We ran DFT-PBEsol on cubic zirconium nitride and found that its unit cell volume (Z = 4) is 94.35 Å³.
When PuNp3K4Se8 (No. 166) is calculated with r2SCAN+rVV10, the unit cell volume (hexagonal axes, Z = 3) is 1450 Å³ and the volume per atom is 30.20 Å³.